Computed values

Task: estimate the r2SCAN+rVV10 result for Fd-3m LaRh2(100) on I4/mmm Sr2TiO4(001) (remark: this method failed a lab check: work of separation).
Answer: W_sep 1.46 J/m²

Q: What does r2SCAN+rVV10 give for zinc silicon arsenide (101) [I4̄2d]/barium stannate (110) [Pm3̄m], fit 2?
A: The W_sep is 1.02 J/m², the minimum interfacial distance is 1.69 Å and the interface dipole potential is 0.653 eV.

Task: estimate the r2SCAN+rVV10 result for molybdenum phosphide (101̄0) [P6̄m2]/zirconia(100) [Pca2₁] (remark: this method failed a lab check: work of separation).
Answer: W_sep 0.852 J/m²

Task: estimate the r2SCAN+rVV10 result for lanthanum antimonide (100) [Fm3̄m]/zirconium disilicide (010) [Cmcm].
Answer: W_sep 1.46 J/m², minimum interfacial distance 2.92 Å and ΔΦ (LaSb relative to ZrSi₂) -0.385 eV

Task: estimate the r2SCAN+rVV10 result for C2/c BiVO4(010) on Cmce Bi2TeO6(010).
Answer: W_sep 1.58 J/m², minimum interfacial distance 2.31 Å and interface dipole potential 0.101 eV

Task: estimate the r2SCAN+rVV10 result for I-42d CuInTe2(001) on P4/nmm SnO(001).
Answer: W_sep 0.32 J/m², minimum interfacial distance 2.66 Å and interface dipole potential 1.45 eV

Q: What does r2SCAN+rVV10 give for hafnium disulfide (0001) [P3̄m1]/tungsten diselenide (0001) [P6₃/mmc], fit 2?
A: The W_sep is 0.277 J/m², the minimum interfacial distance is 3.42 Å and the interface dipole potential is 0.142 eV.

Q: What does r2SCAN+rVV10 give for beryllium telluride (100) [F4̄3m]/PZT 50/50 (110) [I4mm] [perovskite (100)]?
A: The W_sep is 1.63 J/m², the minimum interfacial distance is 1.50 Å and the interface dipole potential is 1.51 eV.

Task: estimate the r2SCAN+rVV10 result for Fm-3m Rh(100) on P42/mnm CoGa3(001).
Answer: W_sep 5.16 J/m², minimum interfacial distance 2.43 Å and ΔΦ (Rh relative to CoGa₃) 1.00 eV

Q: What does r2SCAN+rVV10 give for Im-3m W(110) on P4/mmm TaRu(101)?
A: The W_sep is 6.18 J/m², the minimum interfacial distance is 2.72 Å and the ΔΦ (W relative to TaRu) is 0.279 eV.

Task: estimate the r2SCAN+rVV10 result for aluminum(100) [Fm3̄m]/calcium cyanamide (011̄2) [R3̄m] (remark: this method failed a lab check: work of separation).
Answer: W_sep 0.499 J/m²

Q: What does r2SCAN+rVV10 give for lithium oxide (111) [Fm3̄m]/zinc oxide (0001)A [P6₃mc]?
A: The W_sep is 1.94 J/m², the minimum interfacial distance is 1.87 Å and the interface dipole potential is -1.89 eV.

Task: estimate the r2SCAN+rVV10 result for yttrium dititanate (110) [Fd3̄m]/germanium monosulfide (001) [Pnma].
Answer: W_sep 0.56 J/m², minimum interfacial distance 1.88 Å and interface dipole potential -1.57 eV

Task: estimate the r2SCAN+rVV10 result for Ibam SiS2(010) on I-42m Cu2WS4(001).
Answer: W_sep 0.281 J/m², minimum interfacial distance 3.65 Å and interface dipole potential 0.00378 eV

Q: What does r2SCAN+rVV10 give for strontium stannate (010) [Pnma]/rubidium telluride (110) [Fm3̄m]?
A: The W_sep is 0.73 J/m², the minimum interfacial distance is 2.71 Å and the interface dipole potential is 1.17 eV.

Q: What does r2SCAN+rVV10 give for Ba₃In₂O₆(001) [I4/mmm]/zirconia(001) [P4₂/nmc]?
A: The W_sep is 1.19 J/m², the minimum interfacial distance is 1.89 Å and the interface dipole potential is -2.61 eV.

Task: estimate the r2SCAN+rVV10 result for P63/mmc Zn(0001) on Pmc21 AlGaN2(010) [wurtzite (10-10)] (remark: this method failed a lab check: work of separation).
Answer: W_sep 1.37 J/m²

Q: What does r2SCAN+rVV10 give for LaZn₅(0001) [P6/mmm]/germanium selenide (100) [Pnma] (remark: this method failed a lab check: work of separation)?
A: The W_sep is 1.08 J/m².

Task: estimate the r2SCAN+rVV10 result for copper niobium selenide (110) [P4̄3m]/BaB₂Se₆(001) [Cmce].
Answer: W_sep 0.41 J/m², minimum interfacial distance 2.33 Å and interface dipole potential 0.05 eV

Q: What does r2SCAN+rVV10 give for pentatungsten trisilicide (101) [I4/mcm]/ruthenium(0001) [P6₃/mmc]?
A: The W_sep is 5.24 J/m², the minimum interfacial distance is 2.43 Å and the ΔΦ (W₅Si₃ relative to Ru) is -0.327 eV.

Task: estimate the r2SCAN+rVV10 result for V₂MoO₈(010) [Cmm2]/hafnium disulfide (0001) [P3̄m1].
Answer: W_sep 0.29 J/m², minimum interfacial distance 2.97 Å and interface dipole potential 0.46 eV

Task: estimate the r2SCAN+rVV10 result for strontium yttrium oxide (001) [Pnma]/AlInAs₂(112) [P4̄m2] [zincblende (110)].
Answer: W_sep 0.72 J/m², minimum interfacial distance 1.77 Å and interface dipole potential -1.80 eV

Q: What does r2SCAN+rVV10 give for Nb₃B₄(001) [Immm]/PtIn₂(111) [Fm3̄m]?
A: The W_sep is 2.64 J/m², the minimum interfacial distance is 2.39 Å and the ΔΦ (Nb₃B₄ relative to PtIn₂) is -0.329 eV.

Q: What does r2SCAN+rVV10 give for zirconia(111) [Fm3̄m]/molybdenum disulfide (0001) [P6₃/mmc]?
A: The W_sep is 0.36 J/m², the minimum interfacial distance is 3.02 Å and the interface dipole potential is -0.02 eV.

Q: What does r2SCAN+rVV10 give for lanthanum(100) [Fm3̄m]/HZO(001) [P1̄] [baddeleyite (001)] (remark: this method failed a lab check: work of separation)?
A: The W_sep is 2.33 J/m².

Task: estimate the r2SCAN+rVV10 result for molybdenum ditelluride (001) [P2₁/m]/zinc hexafluorostannate (011̄2) [R3̄] (remark: this method failed a lab check: work of separation).
Answer: W_sep 0.20 J/m²

Task: estimate the r2SCAN+rVV10 result for iridium oxide (100) [P4₂/mnm]/silicon carbide (110) [F4̄3m] (remark: this method failed a lab check: work of separation).
Answer: W_sep 6.38 J/m²

Task: estimate the r2SCAN+rVV10 result for magnesium fluoride (101) [P4₂/mnm]/ditellurium pentoxide (001) [P2₁].
Answer: W_sep 0.977 J/m², minimum interfacial distance 2.01 Å and interface dipole potential -0.00513 eV

Q: What does r2SCAN+rVV10 give for protactinium(101) [I4/mmm]/PbBi₂S₄(100) [Pnma] (remark: this method failed a lab check: work of separation)?
A: The W_sep is 2.47 J/m².

Q: What does r2SCAN+rVV10 give for SrCaSi(001) [Pnma]/strontium carbonate (100) [Pnma]?
A: The W_sep is 1.16 J/m², the minimum interfacial distance is 2.35 Å and the interface dipole potential is 0.22 eV.

Task: estimate the r2SCAN+rVV10 result for Fm-3m PbSe(100) on Fm-3m HfO2(111).
Answer: W_sep 0.49 J/m², minimum interfacial distance 2.62 Å and interface dipole potential -0.60 eV

Q: What does r2SCAN+rVV10 give for Pm-3m NiAl(110) on P42/mnm TiO2(100), fit 2 (remark: this method failed a lab check: work of separation)?
A: The W_sep is 0.809 J/m².